Computed values

formula & space group & method & result \\
\hline
Cl8 Li1 Np1 Sn2 & P$\bar{1}$, No. 2 & r2SCAN+U & volume of the conventional unit cell 350.4 Å³; number of atoms in the cell 12; volume per atom 29.20 Å³ \\
Hg2SnGeAsP3 & P1 & BEEF-vdW & volume of the unit cell 208.3 Å³; number of formula units Z 1; volume per atom 26.03 Å³ \\
Pt1 Sb1 Si1 & P2$_1$/c, No. 14 & DFT (r2SCAN) & unit-cell volume 236.5 Å³; number of formula units Z 4 \\
Mg2 S1 Te1 & I$\bar{4}$2d, No. 122 & SCAN+rVV10 & volume of the conventional unit cell (16 atoms) 436.4 Å³ \\